r2SCAN meta-GGA run on orthorhombic Sr3In3Ga2 (No. 63) finished: spin polarization P of the electric current (P < 0 for minority spin) = 0.00 %, ωp,min over all directions = 2.05 eV, plasma frequency maximized over polarization directions = 3.49 eV, product of bulk resistivity and electron mean free path = 39.9 10⁻¹⁶ Ω m², ρ × λ (best axis) = 22.2 10⁻¹⁶ Ω m², ρ0λ along the worst transport axis = 67.7 10⁻¹⁶ Ω m²
r2SCAN meta-GGA run on tetragonal LiYbO2 (No. 141) finished: net spin moment = 0.25 μ_B/atom
r2SCAN meta-GGA run on rhombohedral Sc4Ni2PtAu (No. 166) finished: L* = 68, a* coordinate in CIELAB color space = 1, CIELAB b* = 9, metric chroma C*ab = 9
HISS+SOC run on rhombohedral TiSi6C7 (No. 160) finished: computed Eg = 1.81 eV
r2SCAN meta-GGA run on rhombohedral Sr3HoRhO6 (No. 167) finished: mean on-site force constant Φii of Sr = 119 N/m, mean on-site force constant Φii of Ho = 301 N/m, mean on-site force constant Φii of Rh = 493 N/m, mean on-site force constant Φii of O = 159 N/m
r2SCAN+SOC run on double perovskite Sr2YSbO6, n-type carriers finished: maximum PF/τ at 300 K = 8.5 ×10¹⁰ W/(m K² s), maximum PF/τ at 600 K = 27 ×10¹⁰ W/(m K² s), maximum PF/τ at 900 K = 48 ×10¹⁰ W/(m K² s)
r2SCAN meta-GGA run on orthorhombic Nb15W (No. 65) finished: Nb 4d contribution to N(EF) in states per eV per Nb atom = 1.13, W 5d contribution to N(EF) in states per eV per W atom = 0.75
HSE06 hybrid DFT run on tetragonal Na2Zn2O3 (No. 96), temperature: 300 finished: HSE06 BTE lattice thermal conductivity κL in the best-conducting direction at 300 K = 4.13 W m⁻¹ K⁻¹, Tr(κL)/3 of the isotope-pure crystal at 300 K from the phonon Boltzmann equation with HSE06 = 4.11 W m⁻¹ K⁻¹, HSE06-BTE ratio of four-phonon to total scattering for heat-conducting modes at T = 300 K = 8.0 %, MFP below which phonons contribute 50% of κ_lat at 300 K (HSE06, BTE) = 37.7 nm, lattice thermal conductivity κa at 300 K (Boltzmann transport, HSE06 hybrid functional) = 4.13 W m⁻¹ K⁻¹, HSE06 phonon thermal conductivity in the b direction at 300 K from Boltzmann transport theory = 4.13 W m⁻¹ K⁻¹